crystal  symmetry  theory  result
WP4O12  C2/c  r2SCAN+U  nearest-neighbour P–O distance 1.45 angstrom; nearest-neighbour W–O distance 1.97 angstrom
C8H15F3N4O4  P21  r2SCAN+rVV10  nearest-neighbour H–N distance 1.01 angstrom; nearest-neighbour C–H distance 1.09 angstrom; nearest-neighbour C–O distance 1.25 angstrom; nearest-neighbour C–N distance 1.33 angstrom; nearest-neighbour C–F distance 1.34 angstrom